{"formula": "orthorhombic DyOs2AlC", "sg": "Cmcm, no. 63", "xc": "r2SCAN", "remark": "4f moments left out", "total spin moment [μB/formula unit]": 0.00}
{"formula": "cubic Mg24Ni7FeO32", "sg": "Pm-3m, no. 221", "xc": "r2SCAN+U", "total spin moment per formula unit [μB]": 2.00}
{"formula": "cubic Ac2ZnTiO6", "sg": "Fm-3m, no. 225", "xc": "r2SCANh", "net moment [μB/formula unit]": 0.00}
{"formula": "Nd2SiS", "sg": "Cmcm", "xc": "r2SCAN+rVV10", "remark": "4f moments left out", "magnetic moment per formula unit [μB]": 0.00}
{"formula": "monoclinic Ga2AlCrS6", "sg": "C2/c, no. 15", "xc": "r2SCAN", "magnetic moment [μB/formula unit]": 0.00}
{"formula": "Li2MnTiF8", "sg": "I-4", "xc": "r2SCAN", "remark": "another spin order may be lower", "total magnetic moment [μB per formula unit]": 5.00}
{"formula": "orthorhombic KSrTiF6", "sg": "Imma, no. 74", "xc": "r2SCAN+U", "total spin moment [μB per formula unit]": 1.00}
{"formula": "monoclinic Na5LuW4O16", "sg": "C2/m, no. 12", "xc": "r2SCAN", "total magnetic moment [μB per formula unit]": 0.00}
{"formula": "LiHf2N3", "sg": "Cmcm", "xc": "r2SCAN", "magnetic moment per formula unit [μB]": 0.00}
{"formula": "tetragonal MgV2O4", "sg": "I4_1/amd, no. 141", "xc": "r2SCAN", "total spin moment [μB per formula unit]": 0.00}
{"formula": "CdCl2-type CoCl2", "sg": "R-3m", "xc": "PBEsol", "remark": "other calculations of this phase find no net moment", "magnetic moment [μB per formula unit]": 3.0}
{"formula": "Ge2SeCl2", "sg": "R3m", "xc": "r2SCAN+D4", "net moment per formula unit [μB]": 0.00}